According to r2SCAN, HfNb2 [Cmcm] has a unit-cell volume of 232.3 Å³ and a number of formula units Z of 4. At the r²SCAN+D4 level, tetragonal Ba₂AgSbO₆ [I4/m] shows a unit-cell volume of 289.3 Å³ and a number of formula units Z of 2. According to PET-OMAD-S (machine-learned potential), Cr3C2 [P4/mbm] has a unit-cell volume (Z = 2) of 82.52 Å³ and a volume per atom of 8.252 Å³. According to PBE, trigonal Sr₄Nb₂O₉ [P-3m1] has a unit-cell volume (15 atoms) of 236.2 Å³ and a volume per atom of 15.75 Å³. According to PBEsol, Y4Zr2CN5 [C2/m] has a unit-cell volume of 325.9 Å³ and a number of atoms in the cell of 24. At the SevenNet-l3i5 (machine-learned potential) level, monoclinic RbLi₂AcSb₂ [C2/m] shows a unit-cell volume (Z = 2) of 392.7 Å³. At the PBE level, rhombohedral LiY₃Pd₂Cd₂ [R-3m] shows a unit-cell volume (hexagonal axes, Z = 3) of 576.5 Å³ and a volume per atom of 24.02 Å³. According to r2SCAN, monoclinic Ba₂GeO₃ [Pm] has a unit-cell volume of 473.3 Å³ and a number of atoms in the cell of 24. At the PET-OMat-S (machine-learned potential) level, trigonal Co₂PdSi₆ [P-3m1] shows a unit-cell volume of 124.7 Å³ and a number of formula units Z of 1. At the r2SCAN level, triclinic ZnAl₃SiN₅ [P1] shows a unit-cell volume (20 atoms) of 207.4 Å³. According to r2SCAN, orthorhombic La₂Pd₅Zn₅ [Pmmm] has a unit-cell volume of 217.0 Å³ and a number of atoms in the cell of 12. According to PBEsol, tetragonal Rb₂HI [P4/mmm] has a unit-cell volume (Z = 1) of 168.7 Å³.